Simulation summary

W₂Ni₆Be₃ (I4/mmm)
functional: r2SCAN
formation energy per atom: -0.22 eV per atom

Mn₃Fe₃Si₂ (I2₁3)
functional: PBE
largest atomic magnetic moment: 1.95 μ_B
μ_0M: 1.49 T
magnitude of the spin polarisation of the Fermi-level density of states: 9 %
energy gain of the FM state over the most stable alternative spin configuration: 101 meV per magnetic atom